First-principles data

r²SCAN gives CuZnSnO4 (Imma, orthorhombic) a vibrational entropy (50 K) of 7.7 J/(mol K), a vibrational entropy (100 K) of 32.9 J/(mol K), a vibrational entropy (200 K) of 88.9 J/(mol K), a vibrational entropy (298 K) of 137.9 J/(mol K), a vibrational entropy (600 K) of 244.3 J/(mol K) and a vibrational entropy (1000 K) of 329.7 J/(mol K).
r2SCAN+rVV10 gives LaSn2Sb2 (Cmcm, orthorhombic) an energy above hull of 87 meV/atom, a cohesive energy of 3.89 eV/atom, a states at Fermi level of 0.32 per eV per atom, an unenhanced Sommerfeld coefficient of 3.80 mJ/(mol K²), a density of 6.97 g/cm³ and a formation energy with spin-orbit coupling of -0.540 eV/atom.
r2SCAN+DMFT at 600 K with a fixed double counting gives FeGa4Al (I4/mcm, tetragonal) a magnetic ions' share of the states at the poorer edge of the gap by DMFT, taken as 0 if there is no gap or a wide band sets it of 0.00 % and an electronic heat capacity coefficient by DMFT of 15.6 mJ/(mol K²).
PBEsol+DMFT at 600 K with a fixed double counting gives CaNi2P4 (Fddd) a magnetic ions' share of the states at the poorer edge of the gap by DMFT, taken as 0 if there is no gap or a wide band sets it of 0.00 % and an electronic heat capacity coefficient by DMFT of 6.58 mJ/(mol K²).